Computed values

We ran r2SCAN on GaH₄K in #62 and found that its energy above the ground-state hull is 0.0 meV per atom, its cohesive energy (E_coh) is 2.43 eV/atom and its volumetric mass density is 2.11 g cm⁻³.
We ran r2SCAN with HSE06 band edges on Ru on N-terminated diamond(001) (remark: this method failed its lab check) and found that its n-type Schottky barrier is 2.83 eV and its p-type Schottky barrier is 2.47 eV.